Calculated properties

Formula, Space group, Case, Method, Remark, Result
Cu2BeSiSe4, I-42m, N on Se's site, HSE06, -, (0/-) acceptor level above the valence band 0.08 eV; (0/-) acceptor level below the conduction band 1.62 eV
hafnon (HfSiO₄), -, oxygen self-interstitial, r2SCAN with HSE06 band edges, further charges may be stable, (+/0) donor level above the valence band 0.94 eV; (+/0) donor level below the conduction band 6.30 eV; (0/-) acceptor level above the valence band 3.14 eV; (0/-) acceptor level below the conduction band 4.11 eV; (-/2-) double acceptor level above the valence band 3.14 eV; (-/2-) double acceptor level below the conduction band 4.10 eV
triclinic Sb₂S₃, "P1̄, no. 2", "phosphorus atom occupying a sulfur lattice site, site 2i at 0.28 0.43 0.61", r2SCAN+rVV10 with HSE06 band edges, -, (+/-) transition level above the valence band 1.09 eV; (+/-) transition level below the conduction band 1.35 eV
BN, F-43m, Si on B's site, HSE06, -, (+/-) transition level above the valence band 5.73 eV; (+/-) transition level below the conduction band 0.06 eV